Q: What does r²SCAN give for monoclinic yttrium ruthenium silicide (Y₂RuSi₂) (#12)?
A: The TCW is 80 K.

Q: What does r2SCAN+rVV10 with HSE06 band edges give for a vacant Se site (Va_Se) in triclinic cesium tin selenide (CsSnSe₃) (#2) (site 2i at 0.19 0.62 0.61) (remark: further charges may be stable; From another starting structure this defect rearranged the whole cell, so a lower form exists, its energies are upper limits, and its levels may be wrong)?
A: The unpaired electron count at charge +2 is 0.00, the unpaired electron count at charge 0 is 0.00, the unpaired electron count at charge -1 is 1 and the unpaired electron count at charge -2 is 0.00.

Task: estimate the r²SCAN result for triclinic zinc cobalt tantalum nitride (Zn₃CoTaN₄) (#2) (remark: the magnetic order is undecided).
Answer: largest atom-resolved magnetic moment 2.01 Bohr magnetons and magnetic polarization J 0.22 T

Task: estimate the r2SCANh result for monoclinic Ag₁₅Al₈B₈Se₃₂Br (#3).
Answer: E_f -0.44 eV per atom